DFT-r2SCAN run on LaYAgZn (No. 99), neutral silver self-interstitial (Ag_i), 32-atom supercell finished: density of states within about 0.4 eV of the Fermi level = 0.800 states/eV per atom
HISS run on Be4SO3 (No. 38), +2% (001) biaxial strain finished: computed smallest direct gap = 5.054 eV
DFT-r2SCAN run on Sr3Cu9Si2 (No. 71) finished: states at the Fermi level per eV per atom of its element (Sr 4d) = 0.45, states at the Fermi level per eV per atom of its element (Cu 3d) = 0.10, states at the Fermi level per eV per atom of its element (Si 3p) = 0.49
DFT-r2SCAN run on La2Y3Rh2 (C2/m) finished: bulk modulus = 44 GPa